* melt-quenched amorphous Si0.94Ca0.06O0.74N0.8: r2SCAN+rVV10 (remark: a learned potential made the glass) harmonic heat capacity (100 K) 0.200 J/(g K), harmonic heat capacity (150 K) 0.351 J/(g K), harmonic heat capacity (200 K) 0.487 J/(g K), harmonic heat capacity (250 K) 0.604 J/(g K), harmonic heat capacity (300 K) 0.703 J/(g K), harmonic heat capacity (400 K) 0.852 J/(g K)
* Ag2Sc2GeO6 (C2/m): r²SCAN elastic constant (C46) 1.0 GPa